Computed values

We ran r2SCAN meta-GGA on tetragonal Sr2Pd3PtSi4 in P-4m2 and found that its elastic constant (C11) is 174 GPa, its elastic constant (C12) is 53.3 GPa, its elastic constant (C13) is 81.5 GPa, its elastic constant (C33) is 143 GPa, its elastic constant (C44) is 59.2 GPa and its elastic constant (C66) is 23.2 GPa.
We ran r2SCAN meta-GGA on full-Heusler MnCo2As and found that its elastic constant (C11) is 280 GPa, its elastic constant (C12) is 155 GPa and its elastic constant (C44) is 95.3 GPa.
We ran r2SCAN meta-GGA on tetragonal MoRh3Ga2 in P4/mmm and found that its elastic constant (C11) is 401 GPa, its elastic constant (C12) is 119 GPa, its elastic constant (C13) is 208 GPa, its elastic constant (C33) is 288 GPa, its elastic constant (C44) is 133 GPa and its elastic constant (C66) is 97.6 GPa.
When orthorhombic Ba6Pd2Ge in Fmmm is calculated with r²SCAN+rVV10, the elastic constant (C44) is 4.7 GPa, the elastic constant (C55) is 17.8 GPa and the elastic constant (C66) is 4.5 GPa.
When orthorhombic Ca5YAg6 in Cmmm is calculated with r2SCAN meta-GGA, the elastic constant (C11) is 73.0 GPa, the elastic constant (C12) is 27.8 GPa, the elastic constant (C13) is 33.1 GPa, the elastic constant (C22) is 70.9 GPa, the elastic constant (C23) is 31.9 GPa and the elastic constant (C33) is 67.4 GPa.
When cubic Ta6AlSi in Pm-3 is calculated with r2SCAN meta-GGA, the elastic constant (C11) is 340 GPa, the elastic constant (C12) is 122 GPa and the elastic constant (C44) is 43.8 GPa.
When triclinic NiPt in P-1 is calculated with r2SCAN meta-GGA, the elastic constant (C11) is 356 GPa, the elastic constant (C12) is 170 GPa, the elastic constant (C13) is 145 GPa, the elastic constant (C22) is 349 GPa, the elastic constant (C23) is 141 GPa and the elastic constant (C33) is 362 GPa.
We ran r2SCAN meta-GGA on orthorhombic Co2Ge in Pnma and found that its elastic constant (C44) is 105 GPa, its elastic constant (C55) is 69.4 GPa and its elastic constant (C66) is 85.7 GPa.
We ran r2SCAN meta-GGA on rhombohedral Sc3Pd4Ag in R-3m and found that its elastic constant (C11) is 181 GPa, its elastic constant (C12) is 107 GPa, its elastic constant (C13) is 86.6 GPa, its elastic constant (C33) is 190 GPa, its elastic constant (C44) is 20.2 GPa and its elastic constant (C14) is -18.8 GPa.
We ran r2SCAN meta-GGA on rhombohedral PdSi64 in R-3m and found that its elastic constant (C11) is 196 GPa, its elastic constant (C12) is 54.3 GPa, its elastic constant (C13) is 42.4 GPa, its elastic constant (C33) is 202 GPa, its elastic constant (C44) is 60.0 GPa and its elastic constant (C14) is -11.9 GPa.
We ran r2SCAN meta-GGA on tetragonal VSiSb in P4/nmm and found that its elastic constant (C11) is 274 GPa, its elastic constant (C12) is 84.4 GPa, its elastic constant (C13) is 66.7 GPa, its elastic constant (C33) is 255 GPa, its elastic constant (C44) is 122 GPa and its elastic constant (C66) is 138 GPa.
We ran r2SCAN meta-GGA on monoclinic Lu(OH)Se in P21/m and found that its elastic constant (C46) is 17.0 GPa.
We ran r²SCAN+rVV10 on triclinic PbMo2O5(SeO3)2 in P-1 and found that its elastic constant (C24) is -24.2 GPa, its elastic constant (C25) is -0.2 GPa, its elastic constant (C26) is 16.3 GPa, its elastic constant (C34) is -7.9 GPa, its elastic constant (C35) is 14.2 GPa and its elastic constant (C36) is 10.9 GPa.
We ran r2SCAN meta-GGA on trigonal BaBiIO6 in P312 and found that its elastic constant (C11) is 142 GPa, its elastic constant (C12) is 111 GPa, its elastic constant (C13) is 42.2 GPa, its elastic constant (C33) is 68.5 GPa, its elastic constant (C44) is 26.9 GPa and its elastic constant (C15) is -5.0 GPa.
We ran r²SCAN+rVV10 on triclinic KC2O4N5·2H2O in P1 and found that its elastic constant (C45) is -4.1 GPa, its elastic constant (C46) is -3.7 GPa and its elastic constant (C56) is -0.9 GPa.
We ran r2SCAN meta-GGA on Pd5ZnAl6 in P2/m and found that its elastic constant (C46) is 0.2 GPa.